Computed values

La2PtSi3 (space group Pmm2) by HSE06 -> volume 21.8 Å³ per atom
LaIrCoO6 (space group P312, no. 149), under 8 GPa by PBEsol -> change in volume -4.898 %
smirnite (Bi2O2(TeO3)) by r2SCAN+rVV10 -> electron mass within layers 0.62 m_e, electron density of states mass 0.92 m_e, effective density of conduction states at 300 K 2.2e+19 per cm³, distance to the next conduction band 0.95 eV, hole mass 1.8 m_e, hole mass within layers 2.5 m_e
Y3Mg2RhIr2Sn (space group Amm2, no. 38) by r2SCAN -> states at the Fermi level 0.59 per eV per atom